Computed values

We ran r2SCAN on LaPt<sub>2</sub>SnSb (P4/nmm) and found that its Bader volume averaged over La sites is 22.8 Å^3, its Bader volume averaged over Pt sites is 24.7 Å^3, its Bader volume averaged over Sn sites is 20.2 Å^3 and its Bader volume averaged over Sb sites is 21.2 Å^3.